1. VO in F-43m: WC (remark: not the ground state) magnetic moment 1.97 μB/formula unit
2. AlTl2NaF6 in No. 225: r2SCAN+rVV10 magnetic moment 0.00 μB/formula unit
3. Hg3Ta2O2F8 in P-1: r2SCAN+rVV10 magnetic moment 0.00 μB/formula unit
4. SrY3O5 in Cmcm: r2SCAN+rVV10 magnetic moment 0.00 μB/formula unit
5. SmOI in P4/nmm: HSE06+D3 (remark: 4f moments left out) magnetic moment 0.00 μB/formula unit
6. LiSrNiF6 in P-31c: r2SCAN+U magnetic moment 0.00 μB/formula unit
7. γ-brass Cd8Au5: r2SCAN magnetic moment 0.00 μB/formula unit
8. GaCuCe in No. 62: r2SCAN magnetic moment 0.00 μB/formula unit